r²SCAN+rVV10 gives cubic LaRh$_2$(100) on top of orthorhombic Ru$_2$Si(100), lattice match 3 a work of separation of 3.91 J/m^2, a shortest distance across the interface of 2.34 Å and a contact potential difference Φ(LaRh$_2$) − Φ(Ru$_2$Si) of -0.521 eV.